Simulation summary

NaCuMg₂F₈ [#65] by DFT-r2SCAN → net spin moment 0.0 μ_B/atom
Ca3Al2O6 [I4/mmm], (001) surface by r2SCAN+rVV10 → surface electron affinity at the semilocal level 1.25 eV, surface ionization potential (semilocal DFT) 4.45 eV
Fe₇SnN₂ [#123], recoil-free γ-ray resonance absorption by tin-119 by DFT-r2SCAN → tin isomer shift referenced to SnO₂ or CaSnO₃ 1.95 mm/s, Mössbauer quadrupole splitting of tin -0.27 mm/s, electric field gradient V_zz at Sn 3.21 ×10²¹ V/m², Sn quadrupolar asymmetry parameter η_Q 0.00
NaRhBi [#129] by DFT-r2SCAN → bare plasma frequency ω_pl 3.54 eV, rms electron group velocity at E_F 3.94 ×10⁵ m/s, ρλ 16.4 ×10⁻¹⁶ Ω m², minimum unscreened plasma frequency 3.14 eV, maximum plasma frequency 3.72 eV, product of resistivity and electron mean free path along the most favourable axis 15.2 ×10⁻¹⁶ Ω m²
CdHfSiO₅ [#15] by TASK → hole effective mass m_h* harmonically averaged over directions 2.569 m_e
amorphous Hf63Al19Si18 oxide by DFT-r2SCAN (remark: a learned potential made the glass) → static dielectric constant ε_0 14.394
(0001) NiIrF₆ surface [#163], top layer half a layer of Ni, then 3 F, from the bulk band edges by DFT-HSE06 → surface electron affinity χ 8.3 eV
RbTlI₂ [#160] by DFT-PBEsol → bulk modulus B_0 14 GPa
(012̄) Ag₂CrCl₆ surface [#2] by r2SCAN+rVV10 → surface formation energy 0.3 J m⁻²
V₄Co₅Sb₅ [#82], biaxial ε_∥ = +2%, (100) plane by WC (remark: doubtful) → hole effective mass m_h* harmonically averaged over directions 2.807 m_e
AgHg₂AlTe₄ [#121] by r2SCAN+rVV10 → enthalpy of formation -0.3 eV/atom
amorphous Ni68Si27W5 by DFT-r2SCAN (remark: a learned potential made the glass; some cells are partly ordered) → density 8.44 g/cm3
Mg₂TeO₅ [#15], calculated at 600 K by DFT-r2SCAN → phonon thermal conductivity 5.1 W/(m K), monoisotopic lattice thermal conductivity 5.1 W/(m K), phonon thermal conductivity for a grain size of 100 nm 4.1 W/(m K), lattice thermal diffusivity (D_lat) 1.5 mm²/s, volumetric heat capacity at constant volume 3.40 MJ/(m³ K), heat-capacity-weighted phonon–phonon linewidth in per cent of frequency 3.3
TaAs2 [C2/m] by r2SCAN with spin–orbit coupling (remark: The undoped crystal's own electrons and holes change the coefficient by 10 μV/K or more up to 10²⁰ per cm³ at 300 K, up to 10²⁰ at 600 K and up to 10²¹ at 900 K, and the second set's often at heavier doping and lower temperature too. Those values, of which some even have their sign reversed, hang on the overlap, and on giving electrons and holes the same relaxation time. r2SCAN can close a real gap. HSE06 gives these bands no gap) → intrinsic S at 300 K 2 uV/K, intrinsic S at 600 K -15 uV/K, intrinsic S at 900 K -25 uV/K
Pd₂AsSe [#14] by r2SCAN+rVV10 → atomic volume 18 Å³/atom
TiPtTe₄ [#164], Bi_{Pt} defect, on 1 of 4 sublattice sites by DFT-r2SCAN → mean density of states in a window of roughly ±0.4 eV centred on E_F 0.476 states/eV per atom
alpha-PtO₂ [#164] by r2SCAN with spin–orbit coupling → thermopower of the undoped material at 900 K assuming DOS-proportional scattering -629 uV/K
MgZrN2 [Fd-3m] by DFT-r2SCAN → enthalpy of formation -1.6 eV/atom
AgBi₅Nb₄O₁₈ [#8] by r2SCAN shifted to the HSE06 gap with spin–orbit coupling → direct-transition absorption onset at α = 1 × 10⁴ cm⁻¹ 3.75 eV, calculated E_onset − E_g 0.37 eV, direct-transition absorption onset at α = 10 × 10⁴ cm⁻¹ 4.51 eV, α at 589 nm (direct transitions only) 0.00 per μm, η_max of an ideal 0.5 μm thick solar cell (direct transitions only) 0.5 %
CsScS2 [P63/mmc], -4.5% uniaxial strain along [1-100] by vdW-DF3-opt2 → softest optical mode frequency at q = 0 (negative if unstable) 49.30 cm^-1
Ba₃Pt₂Zn₃ [#63] by DFT-r2SCAN → absorptive part of the interband relative permittivity at 3 eV 7.6, absorptive part of the interband relative permittivity at 5 eV 3.4
Ag₃MoBr₆Cl₂ [#12] by DFT-HSE06 → maximum absolute site-projected moment within Mo spheres 1.62 Bohr magnetons, maximum absolute site-projected moment within Cl spheres 0.14 Bohr magnetons, maximum absolute site-projected moment within Ag spheres 0.13 Bohr magnetons
RbNdF₄ [#62] by DFT-HSE06 (remark: 4f levels left out) → calculated direct band gap 9.25 eV
C₅H₇N₃O₂ [#14] by r2SCAN+rVV10 → calculated direct band gap 4.36 eV